Calculated properties

## trigonal Sc3P2Se (P-3m1, #164)
r²SCAN results
enthalpy of formation: -1.8 eV per atom

## Rh3B (Pnma)
r²SCAN results
density ρ: 11.15 g cm⁻³
energy relative to competing phases: 35 meV per atom
cohesive energy per atom: 5.83 eV per atom
N(E_F): 1.25 per eV per atom

## 2H delafossite copper aluminum dioxide, conduction-band electrons
HSE06+SOC results
max. power factor/τ (T = 900 K): 70 ×10¹⁰ W/(m K² s)

## zinc-blende gallium mononitride (F-43m, #216), +2% (110) biaxial strain
PET-OMat-S (machine-learned potential) results
elastic strain energy: 10.72 meV per atom
average in-plane stress (tensile positive): 7.104 GPa